Simulation summary

| crystal | symmetry | system | method | calculated band gap [eV] |
|---|---|---|---|---|
| Al1 As7 B6 | R3 | - | evGW@r2SCAN | 1.97 |
| C$_{7}$H$_{8}$N$_{6}$O$_{2}$S | P$\bar{1}$ | - | HSE06 hybrid DFT | 2.88 |
| L12 ScRh$_{3}$ | - | - | HSE06 hybrid DFT | 0.00 |
| Cu1 In1 Pd2 | Fm$\bar{3}$m | fixed HfPd$_{2}$In cell | DFT (PBEsol) | 0.00 |